Simulation summary

We ran PBEsol+D3(BJ) on C2F6S (P21/m) and found that its unit cell volume (Z = 2) is 255.6 Å³ and its volume per atom is 14.20 Å³.
When sodium magnesium cadmium hydride (Na4Mg3CdH12) (P-1) is calculated with r2SCAN meta-GGA, the volume of the unit cell is 225.0 Å³ and the number of formula units Z is 1.
When NbNi9Al2 (P4/mmm) is calculated with DFT (PBE), the unit cell volume (12 atoms) is 139.4 Å³ and the volume per atom is 11.62 Å³.
We ran optB86b-vdW on MgPd2In2 (P-3m1) and found that its unit cell volume is 96.95 Å³, its number of atoms in the cell is 5 and its volume per atom is 19.39 Å³.
We ran N12 on Au and found that its unit cell volume is 69.46 Å³ and its number of atoms in the cell is 4.
We ran r2SCAN meta-GGA on TlY2CuO4 (R-3m) and found that its cell volume V (hexagonal axes) is 388.8 Å³ and its number of formula units Z is 3.
When TiSi2O6 (C222) is calculated with DFT (PBE), the cell volume is 290.6 Å³ and the number of atoms in the cell is 18.
We ran EAM (force field) on MgTi5 intermetallic (P-6m2) and found that its unit cell volume is 111.4 Å³, its number of atoms in the cell is 6 and its volume per atom is 18.57 Å³.
We ran DFT (PBEsol) on AlIn2GaO6 (R3) and found that its cell volume V (hexagonal axes, 30 atoms) is 326.0 Å³.
When B2 CoBe is calculated with DFT (PBEsol), the cell volume is 16.87 Å³ and the number of atoms in the cell is 2.
When lithium iron silicide (LiFeSi2) (Cmcm) is calculated with DFT (PBE), the unit-cell volume (16 atoms) is 215.7 Å³ and the volume per atom is 13.48 Å³.
We ran DFT (PBEsol) on SnGe2N4 (I-42d) and found that its unit-cell volume is 346.7 Å³ and its number of atoms in the cell is 28.
When Sn2Mg2STe3 (P4mm) is calculated with LAK, the unit-cell volume is 238.9 Å³, the number of atoms in the cell is 8 and the volume per atom is 29.86 Å³.
When zinc mercury sulfide (ZnHgS2) (R3m) is calculated with MACE-MPA-0 (machine-learned potential), the volume of the unit cell (hexagonal axes, 12 atoms) is 282.1 Å³ and the volume per atom is 23.51 Å³.
When CsAcC2O6 (R-3m) is calculated with r2SCAN meta-GGA, the unit-cell volume (hexagonal axes) is 544.2 Å³ and the number of formula units Z is 3.
When sodium nickel oxide (Na3NiO4) (Pmn21) is calculated with r2SCAN+U, the conventional cell volume is 198.1 Å³ and the number of formula units Z is 2.
When In6AsPS4 (C2/m) is calculated with PET-MAD-S 1.6 (machine-learned potential), the volume of the unit cell (24 atoms) is 529.5 Å³ and the volume per atom is 22.06 Å³.
We ran r2SCAN+U on copper titanium oxide (Cu2TiO4) (Imma) and found that its unit cell volume (Z = 4) is 301.6 Å³.
When strontium manganese oxide (Sr4Mn3O10) (Cmce) is calculated with r2SCAN+U, the unit-cell volume (68 atoms) is 856.1 Å³.
When beryllium cadmium telluride (Be5CdTe6) (P31m) is calculated with PET-OMAD-S (machine-learned potential), the conventional cell volume is 285.8 Å³, the number of atoms in the cell is 12 and the volume per atom is 23.82 Å³.
When TlSe (I4/mcm) is calculated with DFT-LDA, the volume of the conventional unit cell (Z = 8) is 421.3 Å³.
When ZrAl2Si (I4/mmm) is calculated with HSE06 hybrid DFT, the unit cell volume (Z = 2) is 132.8 Å³.
When In3AlSb2Te6 (C2/m) is calculated with r2SCAN meta-GGA, the unit cell volume (24 atoms) is 744.8 Å³.
We ran MACE-MPA-0 (machine-learned potential) on YAs3O8 (Cm) and found that its volume of the conventional unit cell is 277.1 Å³ and its number of formula units Z is 2.
When ScMgHfAg (P4mm) is calculated with r2SCAN meta-GGA, the volume of the unit cell is 83.36 Å³ and the number of formula units Z is 1.
We ran PET-OMAD-S (machine-learned potential) on Ti2Pt2SiGe (P-4m2) and found that its unit cell volume (6 atoms) is 101.6 Å³.
When Ge2ZrTiO6 (I4mm) is calculated with SevenNet-l3i5 (machine-learned potential), the conventional cell volume (20 atoms) is 289.5 Å³.
We ran r2SCAN+D3(BJ) on C6H12CuN2O8 (P-1) and found that its cell volume V (29 atoms) is 252.9 Å³ and its volume per atom is 8.722 Å³.
We ran SCAN on HfBaAs2O8 (P-3m1) and found that its cell volume is 193.1 Å³ and its number of formula units Z is 1.
We ran PET-OMAD-S (machine-learned potential) on hafnium molybdenum titanium nitride (Hf3MoTi2N6) (C2/m) and found that its cell volume V (24 atoms) is 252.1 Å³ and its volume per atom is 10.50 Å³.
When PdRu6Sn4 intermetallic (P3m1) is calculated with PET-OMat-S (machine-learned potential), the unit cell volume is 189.1 Å³ and the number of atoms in the cell is 11.
We ran r2SCAN meta-GGA on lithium tin phosphide (LiSnP) (P3m1) and found that its cell volume (Z = 1) is 68.49 Å³.